Computed values

## a-SiO2/mostly crystalline HfO2 interface with a 75/25 Ta/Sn mixed-oxide layer
r2SCAN with HSE06's opening results
remark: a learned potential made the glass
calculated slab band gap: 4.102 eV

## a-SiO2/mostly crystalline HfO2 interface with a 75/25 Zr/Al mixed-oxide layer
r2SCAN with HSE06's opening results
remark: a learned potential made the glass
calculated slab band gap: 5.039 eV